[MACE-MPA-0+D3(BJ) (machine-learned potential)] CdIn₂Se₂S₂ (C2, monoclinic): unit-cell volume = 378.7 Å³, number of atoms in the cell = 14
[r2SCAN+SOC] BaPdInSn₂ (I4mm, tetragonal): unit-cell volume = 272.2 Å³, number of formula units Z = 2
[r2SCAN meta-GGA] Au₄Cu₂LiZn₂ (C2/m, monoclinic): unit-cell volume = 267.1 Å³, number of formula units Z = 2, volume per atom = 14.84 Å³
[r2SCAN+U] Cr₂F₅ (C2/m, monoclinic): unit-cell volume = 416.6 Å³, number of formula units Z = 4, volume per atom = 14.88 Å³
[GGA-PBEsol] SnSi₃ (P-6m2, hexagonal): unit-cell volume = 185.8 Å³, number of formula units Z = 2
[r2SCAN+rVV10+SOC] LaRu₂SiGeN (I4mm, tetragonal): unit-cell volume (Z = 2) = 198.8 Å³
[GGA-PBE] TiNiGe (Pnma, orthorhombic): unit-cell volume = 169.7 Å³, number of formula units Z = 4, volume per atom = 14.14 Å³
[rVV10] CsPbI₂Br (Pnma, orthorhombic): unit-cell volume (Z = 4) = 903.8 Å³, volume per atom = 45.19 Å³